DFT results

NiRu3Al4 (Pmmm) was studied in DFT (r2SCAN), where its R(450 nm) equals 46 %, its R(550 nm) equals 43 %, its R(633 nm) equals 45 % and its R(650 nm) equals 45 %. Within r2SCAN+rVV10, NaTa2Te4 (C2/m) is found to have a R(450 nm) of 34 %, a R(550 nm) of 33 %, a R(633 nm) of 35 % and a R(650 nm) of 34 %. Within DFT (r2SCAN), CuGa (Pnma) is found to have a R(450 nm) of 73 %, a R(550 nm) of 70 %, a R(633 nm) of 67 % and a R(650 nm) of 67 %. Within DFT (r2SCAN), LaAu2Zn3 (P6/mmm) is found to have a R(450 nm) of 51 %, a R(550 nm) of 67 %, a R(633 nm) of 67 % and a R(650 nm) of 68 %. La4Ni2Ag3 (P2/m) was studied in DFT (r2SCAN), where its R(450 nm) equals 46 %, its R(550 nm) equals 54 %, its R(633 nm) equals 56 % and its R(650 nm) equals 56 %. CaCu6Sn6 (Immm) was studied in DFT (r2SCAN), where its R(450 nm) equals 68 %, its R(550 nm) equals 70 %, its R(633 nm) equals 71 % and its R(650 nm) equals 71 %. Within DFT (r2SCAN), Co2VSi (P4/mmm) is found to have a R(450 nm) of 57 %, a R(550 nm) of 55 %, a R(633 nm) of 51 % and a R(650 nm) of 51 %. Within DFT (r2SCAN), Ca5Pd2Au (I4/mcm) is found to have a R(450 nm) of 49 %, a R(550 nm) of 60 %, a R(633 nm) of 64 % and a R(650 nm) of 64 %. Within DFT (r2SCAN), YCuZn4 (Pmma) is found to have a R(450 nm) of 58 %, a R(550 nm) of 56 %, a R(633 nm) of 59 % and a R(650 nm) of 58 %. Zr3NiP2 (Pnma) was studied in DFT (r2SCAN), where its R(450 nm) equals 46 %, its R(550 nm) equals 49 %, its R(633 nm) equals 49 % and its R(650 nm) equals 50 %. Within DFT (r2SCAN), Ta3NiB3 (Cmcm) is found to have a R(450 nm) of 48 %, a R(550 nm) of 48 %, a R(633 nm) of 50 % and a R(650 nm) of 50 %. Within DFT (r2SCAN), BaPt3In4 (R-3m) is found to have a R(450 nm) of 44 %, a R(550 nm) of 68 %, a R(633 nm) of 69 % and a R(650 nm) of 69 %. Within DFT (r2SCAN), YCu2Zn4 (I4/mmm) is found to have a R(450 nm) of 53 %, a R(550 nm) of 53 %, a R(633 nm) of 57 % and a R(650 nm) of 58 %. Within DFT (r2SCAN), La3Ag4Al2 (C2/m) is found to have a R(450 nm) of 50 %, a R(550 nm) of 56 %, a R(633 nm) of 61 % and a R(650 nm) of 62 %. La2Al17 (R-3m) was studied in DFT (r2SCAN), where its R(450 nm) equals 79 %, its R(550 nm) equals 81 %, its R(633 nm) equals 82 % and its R(650 nm) equals 82 %. Within DFT (r2SCAN), Hf3Ni2Zn9 (Immm) is found to have a R(450 nm) of 47 %, a R(550 nm) of 49 %, a R(633 nm) of 57 % and a R(650 nm) of 57 %.